{"formula": "ZrNb2N3", "sg": "P-3m1", "xc": "DFT-r2SCAN", "volume of the conventional unit cell [Å³]": 66.84, "number of formula units Z": 1}
{"formula": "hexagonal Na3P", "sg": "P63/mmc", "xc": "DFT-PBEsol", "volume of the conventional unit cell [Å³]": 183.1, "number of formula units Z": 2, "volume per atom [Å³]": 22.89}
{"formula": "sphalerite-type CdSe", "xc": "DFT-PBE", "volume of the conventional unit cell (Z = 4) [Å³]": 238.6, "volume per atom [Å³]": 29.82}
{"formula": "AgSnBi", "sg": "P42/mmc", "xc": "SevenNet-0 (machine-learned potential)", "volume of the conventional unit cell (Z = 2) [Å³]": 169.5}